First-principles data

Within PET-OMAD-S (machine-learned potential), Na2O (space group Fm-3m) is found to have a cell volume V of 170.1 Å³ and a number of formula units Z of 4.

LaRh₂Sn₂ (space group P4/nmm, No. 129) was studied in DFT-r2SCAN, where its unit-cell volume equals 218.3 Å³ and its number of formula units Z equals 2.

CsCl-type LaSb was studied in r2SCAN+rVV10, where its cell volume (2 atoms) equals 61.66 Å³.

BaI₄ (space group P1̄, No. 2) was studied in r2SCAN+rVV10, where its conventional cell volume (Z = 2) equals 425.6 Å³.

Within DFT (LDA), B3 AlP is found to have a volume of the conventional unit cell (8 atoms) of 160.7 Å³.

Within DFT-PBEsol, Co₂Al (space group P3̄m1, No. 164) is found to have a volume of the unit cell of 66.36 Å³, a number of formula units Z of 2 and a volume per atom of 11.06 Å³.

SrCuO₂I (space group Cmcm, No. 63) was studied in DFT-r2SCAN, where its unit-cell volume equals 424.8 Å³ and its number of formula units Z equals 4.

Within PET-OMat-S (machine-learned potential), Cd₃SnTe₄ (space group I4̄2m, No. 121) is found to have a unit-cell volume of 624.1 Å³ and a number of formula units Z of 2.

Within DFT-r2SCAN, YSi (space group Pnma) is found to have a unit-cell volume (Z = 4) of 173.6 Å³.

zinc-blende BeS (space group F4̄3m, No. 216) was studied in SevenNet-0+D3(BJ) (machine-learned potential), where its volume of the conventional unit cell equals 112.1 Å³ and its number of formula units Z equals 4.

ordered HgSe₀.₈Te₀.₂ (space group R3m, No. 160) was studied in vdW-DF, where its unit cell volume (hexagonal axes) equals 1014 Å³ and its number of atoms in the cell equals 30.

ScNiNS (space group P4/mmm) was studied in DFT-PBEsol, where its unit cell volume equals 50.28 Å³ and its number of atoms in the cell equals 4.